According to r2SCAN+rVV10, CH2N6O2 [P-1] has an E_above_hull of 598 meV per atom, a cohesive energy of 4.19 eV atom⁻¹ and a ρ of 1.83 g cm⁻³.
According to r2SCAN+U, RbNiAsF₆ [#143] has an E_above_hull of 135 meV per atom and a ρ of 3.61 g cm⁻³.
According to r2SCAN+rVV10, NaInP₂S₆ [#43] has an E_above_hull of 0.0 meV per atom, a cohesive energy of 3.58 eV atom⁻¹ and a ρ of 2.64 g cm⁻³.
At the r2SCAN+rVV10 level, Dy(OH)2Br [P21/m] (remark: 4f levels left out) shows an E_above_hull of 0.0 meV per atom and a ρ of 6.18 g cm⁻³.
At the r²SCAN level, RbGa3 [I-4m2] shows an E_above_hull of 0.0 meV per atom, a cohesive energy of 2.54 eV atom⁻¹ and a ρ of 4.96 g cm⁻³.
According to r²SCAN, Sr₃(AsO₄)₂ [#14] has an E_above_hull of 73 meV per atom, a cohesive energy of 5.05 eV atom⁻¹ and a ρ of 3.94 g cm⁻³.
At the r²SCAN level, KLiPbF₆ (potassium lithium lead fluoride) [#163] shows an E_above_hull of 16 meV per atom, a cohesive energy of 3.78 eV atom⁻¹, a ρ of 4.15 g cm⁻³ and an energy of formation including the spin-orbit interaction of -2.581 eV atom⁻¹.
At the r2SCAN+rVV10 level, Tl3Np2PuS6 [C2/m] shows an E_above_hull of 0.0 meV per atom, a cohesive energy of 4.76 eV atom⁻¹, a ρ of 7.81 g cm⁻³ and an energy of formation including the spin-orbit interaction of -1.426 eV atom⁻¹.
In experiments on AgHgSI (high-temperature orthorhombic), the density is 6.7 g/cm³ (X-ray density). At the r2SCAN+rVV10 level, AgHgSI [Pmma] shows an E_above_hull of 0.0 meV per atom, a cohesive energy of 2.37 eV atom⁻¹, a ρ of 6.76 g cm⁻³ and an energy of formation including the spin-orbit interaction of -0.261 eV atom⁻¹.
According to r2SCAN+rVV10, BaSr3S4 [P4/mmm] has an E_above_hull of 23 meV per atom, a cohesive energy of 5.00 eV atom⁻¹ and a ρ of 3.82 g cm⁻³.
According to r2SCAN+U, RbHgPuCl₆ (rubidium mercury plutonium chloride) [#163] has an E_above_hull of 47 meV per atom and a ρ of 3.99 g cm⁻³.
According to r²SCAN, DyErO₂S [#156] (remark: 4f levels left out) has an E_above_hull of 1 meV per atom and a ρ of 8.14 g cm⁻³.
According to r2SCAN+rVV10, C₂₄H₂₈N₄O₄ [#2] has an E_above_hull of 297 meV per atom, a cohesive energy of 4.74 eV atom⁻¹ and a ρ of 1.42 g cm⁻³.
At the r2SCAN+U level, Rb₃Ag₂NpBr₉ (rubidium silver neptunium bromide) [#164] shows an E_above_hull of 38 meV per atom and a ρ of 4.45 g cm⁻³.
At the r2SCAN+rVV10 level, Rb2HgPuCl6 [P-1] shows an E_above_hull of 136 meV per atom, a cohesive energy of 3.38 eV atom⁻¹, a ρ of 4.15 g cm⁻³ and an energy of formation including the spin-orbit interaction of -1.989 eV atom⁻¹.
According to r²SCAN, SrVAsO₆ [#163] has an E_above_hull of 58 meV per atom, a cohesive energy of 5.25 eV atom⁻¹ and a ρ of 4.51 g cm⁻³.
At the r2SCAN+rVV10 level, LiPdPaS₃ (lithium palladium protactinium sulfide) [#63] shows an E_above_hull of 50 meV per atom, a cohesive energy of 5.10 eV atom⁻¹, a ρ of 6.05 g cm⁻³ and an energy of formation including the spin-orbit interaction of -1.414 eV atom⁻¹.
According to r2SCAN+rVV10, ordered K₀.₅Li₀.₅TlCl₄ [#82] has an E_above_hull of 48 meV per atom, a cohesive energy of 2.81 eV atom⁻¹, a ρ of 3.81 g cm⁻³ and an energy of formation including the spin-orbit interaction of -1.321 eV atom⁻¹.
At the r²SCAN level, Mg2CdPuO6 [R3] shows an E_above_hull of 50 meV per atom, a cohesive energy of 4.95 eV atom⁻¹, a ρ of 6.83 g cm⁻³ and an energy of formation including the spin-orbit interaction of -2.502 eV atom⁻¹.
According to r2SCAN+rVV10, BaGe₂Br₆ [#12] has an E_above_hull of 46 meV per atom, a cohesive energy of 3.32 eV atom⁻¹ and a ρ of 4.19 g cm⁻³.
According to r2SCAN+rVV10, RaCd₂Sb₂ (radium cadmium antimonide) [#164] has an E_above_hull of 9 meV per atom, a cohesive energy of 2.61 eV atom⁻¹, a ρ of 6.90 g cm⁻³ and an energy of formation including the spin-orbit interaction of -0.628 eV atom⁻¹.
At the r2SCAN+U level, herbertsmithite (Cu₃Zn(OH)₆Cl₂) shows an E_above_hull of 0.0 meV per atom and a ρ of 3.76 g cm⁻³.
At the r²SCAN level, Gd₄N₂SeS₂ [#12] shows an E_above_hull of 25 meV per atom, a cohesive energy of 5.90 eV atom⁻¹ and a ρ of 6.54 g cm⁻³.
At the r2SCAN+U level, Ra₂YbPuO₆ (radium ytterbium plutonium oxide) [#225] shows an E_above_hull of 0.0 meV per atom and a ρ of 9.68 g cm⁻³.